{"compound": "trigonal Re1 S1 Se1", "space_group": "P3m1", "method": "rVV10", "remark": "doubtful: two programs disagree under rVV10", "unit cell volume [Å³]": 234.4, "number of atoms in the cell": 12}
{"compound": "tetragonal RuCuGa2 intermetallic", "space_group": "P4/mmm", "method": "PET-OMAD-S (machine-learned potential)", "unit cell volume (4 atoms) [Å³]": 52.70, "volume per atom [Å³]": 13.17}
{"compound": "NbTiMo4", "space_group": "Cmm2", "method": "r2SCAN meta-GGA", "unit cell volume [Å³]": 192.5, "number of formula units Z": 2}
{"compound": "monoclinic FrInSe2 (francium indium selenide)", "space_group": "C2/c", "method": "r²SCANh", "unit cell volume (Z = 4) [Å³]": 633.4, "volume per atom [Å³]": 39.59}
{"compound": "cubic Cu3AgCl4 (copper silver chloride)", "space_group": "P-43m", "method": "DFT (PBE)", "conventional cell volume [Å³]": 173.5, "number of atoms in the cell": 8}
{"compound": "tetragonal ordered CuIn0.5Ga0.5S2", "space_group": "I-4", "method": "DFT-LDA", "cell volume [Å³]": 304.4, "number of atoms in the cell": 16}
{"compound": "rock salt GeSe", "space_group": "Fm-3m", "method": "PET-OMat-S (machine-learned potential)", "unit cell volume (Z = 4) [Å³]": 182.3, "volume per atom [Å³]": 22.79}
{"compound": "DyAgS2", "space_group": "R-3m", "method": "vdW-DF3-opt2", "volume of the conventional unit cell (hexagonal axes) [Å³]": 250.4, "number of formula units Z": 3}
{"compound": "B2 RuAl", "space_group": "Pm-3m", "method": "PBE+D3", "unit cell volume [Å³]": 26.28, "number of formula units Z": 1}
{"compound": "tetragonal V7Ru intermetallic", "space_group": "I4/mmm", "method": "HSE06 hybrid DFT", "cell volume V (Z = 2) [Å³]": 207.0}
{"compound": "tetragonal AgZn2AlS4 (silver zinc aluminum sulfide)", "space_group": "I-42m", "method": "r²SCAN+D3(BJ)", "unit cell volume [Å³]": 321.0, "number of atoms in the cell": 16}
{"compound": "orthorhombic Y3TaO7 (yttrium tantalum oxide)", "space_group": "Cmcm", "method": "MACE-MPA-0 (machine-learned potential)", "volume of the unit cell [Å³]": 593.6, "number of formula units Z": 4, "volume per atom [Å³]": 13.49}
{"compound": "tetragonal SnO2 (tin oxide)", "space_group": "I4/m", "method": "rigid-ion Morse (force field)", "volume of the unit cell [Å³]": 361.2, "number of atoms in the cell": 24}
{"compound": "cubic perovskite SrCoO3", "method": "DFT (PBEsol)", "unit cell volume (Z = 1) [Å³]": 54.13}
{"compound": "face-centered cubic Ir", "method": "DFT (PBE)", "unit-cell volume (4 atoms) [Å³]": 57.92}
{"compound": "tetragonal ordered Hf0.5Zr0.5N", "space_group": "P4/mmm", "method": "SevenNet-l3i5 (machine-learned potential)", "volume of the conventional unit cell [Å³]": 47.84, "number of atoms in the cell": 4}